DFT results

Dy4FeCd [F-43m] | DFT (PBE) | volume of the unit cell (Z = 16) 2415 Å³
SrMg4Ag5 [P4/mmm] | PET-OMat-S (machine-learned potential) | unit cell volume (10 atoms) 206.2 Å³
Na2In [I4/mcm] | DFT (PBEsol) | cell volume V 372.8 Å³ | number of atoms in the cell 12
Ag2ZnO4 [I41/a] | MACE-MPA-0 (machine-learned potential) | cell volume V 339.5 Å³ | number of atoms in the cell 28
SrCoRuGe2 [I-4m2] | PET-OMat-S (machine-learned potential) | unit cell volume (Z = 2) 188.6 Å³
Fe2Co8Ni5Pd [Cm] | EAM (force field) | volume of the conventional unit cell (Z = 2) 364.6 Å³ | volume per atom 11.40 Å³
TiVW2 [Cmmm] | BEEF-vdW | volume of the unit cell 124.3 Å³ | number of atoms in the cell 8
K2SnSeTe [P21/m] | HISS | unit cell volume (Z = 2) 394.6 Å³
LaPd2 [P6/mmm] | DFT (PBEsol) | unit cell volume 65.11 Å³ | number of formula units Z 1 | volume per atom 21.70 Å³
HgSnSe [P3m1] | r2SCAN meta-GGA | volume of the conventional unit cell (Z = 1) 86.87 Å³
CuAuSn8 [C222] | SevenNet-0 (machine-learned potential) | unit-cell volume 509.1 Å³ | number of atoms in the cell 20
Cs2MgGe3Se8 [P212121] | r2SCAN meta-GGA | volume of the unit cell (56 atoms) 1833 Å³
Cu2SnCl6 [R3] | PET-OMAD-S+D3(BJ) (machine-learned potential) | cell volume V (hexagonal axes, Z = 3) 578.6 Å³
Lu6AlGaO12 [R-3] | SevenNet-l3i5 (machine-learned potential) | unit-cell volume (hexagonal axes) 761.3 Å³ | number of formula units Z 3
Rb8Na16TaSb7Se32 [I-42m] | HSEsol | volume of the unit cell 4012 Å³ | number of formula units Z 2 | volume per atom 31.34 Å³
VRh [P4/mmm] | DFT (PBEsol) | unit cell volume (Z = 1) 26.36 Å³ | volume per atom 13.18 Å³
digallium triselenide (Ga2Se3) [Cmc21] | rVV10 | unit-cell volume 489.3 Å³ | number of formula units Z 4
Sr2Mg2Zn15 [R-3m] | r2SCAN meta-GGA | cell volume V (hexagonal axes) 977.5 Å³ | number of atoms in the cell 57
Ti6Co5Ir [Immm] | DFT (PBEsol) | cell volume 314.7 Å³ | number of formula units Z 2
BiSbSe4 [Cmmm] | DFT (PBEsol) | volume of the conventional unit cell 357.1 Å³ | number of formula units Z 2
CuCrTe2 [P-4m2] | DFT (PBEsol) | unit-cell volume (4 atoms) 104.1 Å³
Ta3W5 [I-4m2] | DFT (PBEsol) | conventional cell volume 260.4 Å³ | number of atoms in the cell 16 | volume per atom 16.27 Å³
CuNi3In4 [Im-3m] | HSE06 hybrid DFT | unit cell volume 247.9 Å³ | number of formula units Z 2
Cr2Pt4NiPd [I4/mmm] | r2SCAN meta-GGA | cell volume 227.7 Å³ | number of atoms in the cell 16 | volume per atom 14.23 Å³